{"compound": "amorphous HfSiO4", "system": "Ge on Si's site, mean over sites", "method": "hybrid DFT (HSE06)", "remark": "this method missed its lab check; a learned potential made the glass; often inside a band", "vertical transition level (-1 → -2) relative to the valence band maximum [eV]": 5.71, "vertical CTL (-1 → -2) depth from the CBM [eV]": 0.23}
{"compound": "Sr3Au2Zn2P4 (strontium gold zinc phosphide)", "space_group": "P-3m1, trigonal", "method": "DFT (r2SCAN)", "absorption cross section per unit volume of a small sphere in water from 400 to 700 nm [μm²/μm³]": 8.0, "absorption cross section per unit volume of a small sphere in water from 700 to 1350 nm [μm²/μm³]": 2.0}
{"compound": "Ca-Y-Pd-In compound CaYPd2In4", "space_group": "Amm2, orthorhombic", "method": "DFT (r2SCAN)", "resistivity × MFP, worst axis [×10⁻¹⁶ Ω m²]": 20.0}
{"compound": "CaBiCoO5 (calcium bismuth cobalt oxide)", "space_group": "P21/c, monoclinic", "method": "r2SCAN+U", "magnitude of the Bi quadrupole coupling constant [MHz]": 234, "highest-frequency Bi NQR line [MHz]": 36.4, "Vzz at the Co nucleus [×10²¹ V/m²]": 16.5, "quadrupole asymmetry parameter for cobalt": 0.20, "magnitude of the Co quadrupole coupling constant [MHz]": 168, "highest-frequency Co NQR line [MHz]": 35.9}
{"compound": "Ba-Mg-Al compound BaMg5Al2", "space_group": "Immm, orthorhombic", "method": "DFT (r2SCAN)", "interband ε2 at 0.5 eV": 36, "interband ε2 at 0.75 eV": 26, "interband ε2 at 1 eV": 16, "interband ε2 at 1.25 eV": 28, "interband ε2 at 1.5 eV": 36, "interband ε2 at 2 eV": 29}
{"compound": "Sr6YGaB6O18", "space_group": "R-3, rhombohedral", "system": "temperature: 300 K", "method": "DFT (r2SCAN)", "upper cut-off frequency enclosing 50% of the integrated spectral thermal conductivity κ(ω) for 100 nm grains [cm^-1]": 58, "upper cut-off frequency enclosing 90% of the integrated spectral thermal conductivity κ(ω) for 100 nm grains [cm^-1]": 159}
{"compound": "V-Cd-Ir compound V8CdIr7", "space_group": "I4mm, tetragonal", "system": "middle dopant–dopant configuration", "method": "TM", "remark": "doubtful: it includes the strain energy of another functional's geometry", "pair interaction energy (negative = attractive) [eV]": 0.299}
{"compound": "IrGe2 (iridium germanide)", "space_group": "Pnnm, orthorhombic", "method": "hybrid DFT (HSE06)", "enthalpy of formation [eV per atom]": -0.3}